Within Boltzmann equation in r²SCAN, Ag₃TaTe₄ (space group P4̄3m) (temperature: 300) is found to have a direction-averaged lattice contribution to the thermal conductivity at 300 K from Boltzmann transport theory at the r2SCAN level of 2.43 W/mK, a lowest principal lattice thermal conductivity at 300 K from the phonon Boltzmann equation with r2SCAN force constants of 2.43 W/mK, a κL,max/κL,min at 300 K (r2SCAN, BTE) of 1.00, an average frequency-normalised phonon linewidth at 300 K (Boltzmann transport, r2SCAN) of 2.9 % and a fraction of the phonon thermal conductivity carried by interband tunneling at 300 K (r2SCAN BTE) of 2 %. layered LiRhO₂ (space group R3̄m) (temperature: 300, grain: 20) was studied in Boltzmann equation in r²SCAN, where its direction-averaged lattice contribution to the thermal conductivity at 300 K from Boltzmann transport theory at the r2SCAN level equals 6.36 W/mK, its lowest principal lattice thermal conductivity at 300 K from the phonon Boltzmann equation with r2SCAN force constants equals 2.77 W/mK, its κL,max/κL,min at 300 K (r2SCAN, BTE) equals 2.94, its average frequency-normalised phonon linewidth at 300 K (Boltzmann transport, r2SCAN) equals 6.2 %, its fraction of the phonon thermal conductivity carried by interband tunneling at 300 K (r2SCAN BTE) equals 5 % and its lattice thermal conductivity κL at 300 K with 20 nm grains (r2SCAN) equals 4.3 W/mK. Cs₂Na₄WO₆ (space group P3̄m1) (temperature: 300) was studied in Boltzmann equation in r²SCAN, where its direction-averaged lattice contribution to the thermal conductivity at 300 K from Boltzmann transport theory at the r2SCAN level equals 2.10 W/mK, its lowest principal lattice thermal conductivity at 300 K from the phonon Boltzmann equation with r2SCAN force constants equals 1.78 W/mK and its κL,max/κL,min at 300 K (r2SCAN, BTE) equals 1.27. Within Boltzmann equation in r²SCAN, NaNbS2 (space group P63/mmc) (temperature: 300) is found to have a direction-averaged lattice contribution to the thermal conductivity at 300 K from Boltzmann transport theory at the r2SCAN level of 11.46 W/mK. Within Boltzmann equation in r²SCAN, CaSc₂S₄ (space group Pnma) (temperature: 300) is found to have a direction-averaged lattice contribution to the thermal conductivity at 300 K from Boltzmann transport theory at the r2SCAN level of 3.32 W/mK, a lowest directional κL at 300 K (r2SCAN) of 2.04 W/mK, a κL,max/κL,min (r2SCAN, 300 K) of 2.6, a mean relative phonon linewidth at 300 K (r2SCAN) of 1.6 % and a fraction of the phonon thermal conductivity carried by interband tunneling at 300 K (r2SCAN BTE) of 12 %. Within Boltzmann equation in r²SCAN+D4, ordered Hf₀.₅Ti₀.₅Cl₂ (space group Pmmn) (temperature: 300) is found to have a direction-averaged lattice contribution to the thermal conductivity at 300 K from Boltzmann transport theory at the r2SCAN level of 16.98 W/mK and a lowest principal lattice thermal conductivity at 300 K from the phonon Boltzmann equation with r2SCAN force constants of 0.94 W/mK. Within Boltzmann equation in r²SCAN, YAgO₂ (space group R3̄m) (temperature: 300, grain: 20) is found to have a direction-averaged lattice contribution to the thermal conductivity at 300 K from Boltzmann transport theory at the r2SCAN level of 15.69 W/mK, a lowest principal lattice thermal conductivity at 300 K from the phonon Boltzmann equation with r2SCAN force constants of 13.47 W/mK, a κL,max/κL,min at 300 K (r2SCAN, BTE) of 1.50, an average frequency-normalised phonon linewidth at 300 K (Boltzmann transport, r2SCAN) of 2.2 %, a fraction of the phonon thermal conductivity carried by interband tunneling at 300 K (r2SCAN BTE) of 1 % and a lattice thermal conductivity κL at 300 K with 20 nm grains (r2SCAN) of 5.4 W/mK.